Simulation summary

Neutral V_Zr in ZrTi3CrC5 in No. 160 (supercell of 40 atoms) was studied in DFT-HSE06, where its DOS within ~0.4 eV of EF equals 0.265 states/eV per atom.
Within DFT-r2SCAN, a neutral Co vacancy in CoIrF6 in R-3 (32-atom cell) is found to have a DOS within ~0.4 eV of EF of 0.393 states/eV per atom, a DOS spin polarization near EF of -94.08 %, a total magnetization of the cell of 15 Bohr magnetons and a largest single-site spin moment (m_max) of 2.780 Bohr magnetons.